DFT results

We ran DFT (PBEsol) on BaCo2Pb2 [I4/mmm] and found that its density of states within about 0.2 eV of the Fermi level is 0.766 states/eV per atom, its spin polarisation near the Fermi level is -0.13 % and its largest spin moment on one atom is 0.599 μB.
When orthorhombic Hf4Zr2FeAs2 [No. 38] (uniaxially strained by -3% along [010], zero transverse strain) is calculated with r2SCAN+SOC, the density of states within about 0.2 eV of the Fermi level is 0.810 states/eV per atom.
We ran vdW-DF-C09 on the (110) surface of PtIn5 [I4/mcm] (3.5 Å film) and found that its density of states within about 0.2 eV of the Fermi level is 0.587 states/eV per atom.
We ran DFT (PBEsol) on tetragonal Nb5Cr [No. 123] and found that its density of states within about 0.2 eV of the Fermi level is 1.287 states/eV per atom.